Calculated properties

vdW-DF-C09 gives AgInSn [Ima2, No. 46] a unit-cell volume (12 atoms) of 275.3 Å³ and a volume per atom of 22.94 Å³.
DFT (r2SCAN) predicts that TiTcSi2 [Pmc21, No. 26] has a unit cell volume (8 atoms) of 110.3 Å³.
PBE+D3(BJ) gives SnReS2Se2 [P3m1, No. 156] a volume of the conventional unit cell (12 atoms) of 249.0 Å³.
r2SCAN+U gives CuNiV4O12 [P-1, No. 2] a volume of the conventional unit cell of 200.0 Å³ and a number of formula units Z of 1.
vdW-DF-cx gives Mg2HgZnSe4 [R3m, No. 160] a unit cell volume (hexagonal axes) of 632.5 Å³ and a number of atoms in the cell of 24.
DFT (PBE) predicts that NiFe [Pm-3m, No. 221] has a unit cell volume of 23.24 Å³, a number of formula units Z of 1 and a volume per atom of 11.62 Å³.
AM05 gives BaPbAsI [Pmm2, No. 25] (remark: doubtful: it relaxed to a cell whose proportions differ from the given one's by over 8%) a unit cell volume of 196.7 Å³ and a number of formula units Z of 1.
AM05 predicts that RbCd2BO3Br2 [R32, No. 155] has a unit cell volume (hexagonal axes) of 747.3 Å³ and a number of atoms in the cell of 27.
DFT (r2SCAN) predicts that CoIr2Pd2 [R-3m, No. 166] has a unit cell volume (hexagonal axes, 30 atoms) of 417.9 Å³ and a volume per atom of 13.93 Å³.
PBE+U predicts that Gd3Al2Sb3P6 [I-43m] has a cell volume (56 atoms) of 1482 Å³.
hybrid DFT (HSE06) predicts that TaRuRhGa [F-43m, No. 216] has a conventional cell volume (Z = 4) of 233.9 Å³ and a volume per atom of 14.62 Å³.
DFT (r2SCAN) gives LaMg3 [Pm-3m, No. 221] a unit cell volume (Z = 1) of 113.0 Å³ and a volume per atom of 28.26 Å³.
DFT (r2SCAN) gives Ba3AlN3 [P63/m] a conventional cell volume of 324.4 Å³, a number of atoms in the cell of 14 and a volume per atom of 23.17 Å³.
DFT (PBE) gives HgBiO2 [P4mm, No. 99] a cell volume V of 79.38 Å³ and a number of atoms in the cell of 4.
DFT (PBE) predicts that aluminum tungstate [Pbcn, No. 60] has a unit cell volume of 1091 Å³, a number of atoms in the cell of 68 and a volume per atom of 16.05 Å³.
r2SCAN+rVV10 gives YSe2S [Cmcm, No. 63] a volume of the conventional unit cell of 350.1 Å³ and a number of atoms in the cell of 16.
r2SCAN+rVV10 predicts that Y4CO [P2/m, No. 10] has a unit cell volume (Z = 1) of 128.5 Å³ and a volume per atom of 21.42 Å³.
DFT (r2SCAN) gives La2Pt [Pnma, No. 62] a cell volume (12 atoms) of 346.9 Å³.
DFT-LDA gives SrMg2NSb [P4/mmm] a volume of the unit cell (Z = 1) of 97.33 Å³.
DFT (r2SCAN) predicts that epsilon-iron carbide has a volume of the unit cell (8 atoms) of 81.28 Å³ and a volume per atom of 10.16 Å³.
vdW-DF-cx gives sodium [Im-3m, No. 229] a cell volume (2 atoms) of 77.26 Å³ and a volume per atom of 38.63 Å³.
DFT (r2SCAN) gives LiBe3Al4B4 [P-43m] a cell volume of 125.9 Å³ and a number of formula units Z of 1.
DFT (r2SCAN) predicts that Hf3CN2 [C2/m] has a unit cell volume (24 atoms) of 283.4 Å³ and a volume per atom of 11.81 Å³.
DFT (PBEsol) predicts that tungsten trisulfide [P4/ncc, No. 130] has a volume of the unit cell (16 atoms) of 385.9 Å³.